r2SCAN run on CrCoAs (P-62m) finished: J_s = 1.25 T, spin polarization of the density of states at the Fermi level = -44 %
r2SCAN run on HfTaFe (I4mm) finished: J_s = 0.20 T, spin polarization of the density of states at the Fermi level = -11 %
r²SCAN+U run on Li4Mn3Fe3Te2O16 (Cm) finished: J_s = 0.039 T
r²SCAN+U run on Sr4MnPdO8 (Cmmm) finished: J_s = 0.20 T, spin polarization of the density of states at the Fermi level = -51 %
r2SCAN run on Ba5In6 (P-6m2) finished: J_s = 0.024 T, spin polarization of the density of states at the Fermi level = -20 %
r2SCAN run on Sc2Mn3Rh (P6_3/mmc) finished: J_s = 0.29 T, spin polarization of the density of states at the Fermi level = -20 %
r2SCAN run on Rb2CuClF3 (Aea2) finished: J_s = 0.080 T
r2SCAN run on Ba3BiO6 (P21/c) finished: J_s = 0.063 T, spin polarization of the density of states at the Fermi level = -100 %